AlGaIn2Sb4 (P-4m2, no. 115); r2SCAN; softest optical mode frequency at q = 0 (negative if unstable) 41.20 cm^-1; isotropic average of the lattice thermal conductivity tensor at 300 K 14.85 W/(m K); 300 K lattice thermal conductivity (LTC) transverse to the c axis 15.96 W/(m K); κ_ph ∥ c at 300 K 12.62 W/(m K); orientation-averaged phonon thermal conductivity at 300 K for isotopically pure material 14.98 W/(m K)
Sc2SbSe (Pmmn, no. 59); PBEsol; softest optical mode frequency at q = 0 (negative if unstable) 76.79 cm^-1
Al2CS (P-4m2, no. 115); PBEsol; softest optical mode frequency at q = 0 (negative if unstable) 219.8 cm^-1; relative permittivity ε_r (electronic contribution, averaged over directions) 7.016; long-wavelength index of refraction (isotropic average) 2.649
Mg2Hg2STe2Se (Amm2, no. 38), cell parameters taken from Cd2Mg2STe2Se; PET-OMat-S (machine-learned potential); softest optical mode frequency at q = 0 (negative if unstable) 19.81 cm^-1
Ga3InP2Sb2 (Pm, no. 6), uniaxially strained by -4.5% along [100]; SevenNet-l3i5 (machine-learned potential); softest optical mode frequency at q = 0 (negative if unstable) 36.58 cm^-1
CaCu2Cl4 (P-42m, no. 111); r2SCAN+D3(BJ); softest optical mode frequency at q = 0 (negative if unstable) 33.27 cm^-1; relative permittivity ε_r (electronic contribution, averaged over directions) 3.367; long-wavelength index of refraction (isotropic average) 1.835; Δn (n_e − n_o) -0.031
PtMg2O4 (Pbam, no. 55); HSE06; softest optical mode frequency at q = 0 (negative if unstable) 89.41 cm^-1
GaIr3 (P4/mmm, no. 123); vdW-DF-cx; softest optical mode frequency at q = 0 (negative if unstable) 87.81 cm^-1
BeZn4Se4Te (Cm); HSE06; softest optical mode frequency at q = 0 (negative if unstable) 53.93 cm^-1
CaAg2 (Imma), -3% biaxial strain in the (010) plane; PBEsol; softest optical mode frequency at q = 0 (negative if unstable) 46.60 cm^-1
ordered In0.5Ga0.5N (R-3m, no. 166), cell parameters taken from ScGaN2; PBEsol; softest optical mode frequency at q = 0 (negative if unstable) 154.4 cm^-1
Nb3Au (Pm-3n), +3% biaxial strain in the (111) plane, other dimensions held; PBEsol; softest optical mode frequency at q = 0 (negative if unstable) 72.67 cm^-1
hafnium indium carbide (R3m, no. 160); PET-OMAD-S (machine-learned potential); softest optical mode frequency at q = 0 (negative if unstable) 72.69 cm^-1
Li2InGaO4 (I-4), at 3 GPa; HSE06; softest optical mode frequency at q = 0 (negative if unstable) 160.2 cm^-1
SnCa4N4 (P-1, no. 2); PBEsol; softest optical mode frequency at q = 0 (negative if unstable) 96.12 cm^-1
Sn2AgCuSc2S6 (Cm, no. 8), uniaxially strained by +1% along [100]; PBEsol; softest optical mode frequency at q = 0 (negative if unstable) 32.22 cm^-1